Computed values

crystal	space group	functional	remark	mean electronic relative permittivity	long-wavelength refractive index (mean over directions)
Br2 Cl1 In2 Rb1	I4/mmm, tetragonal	PBEsol	-	5.117	2.262
Ba1 Hg1 Rb1 Sb1	F4̄3m, cubic	PBEsol	doubtful	17.33	4.163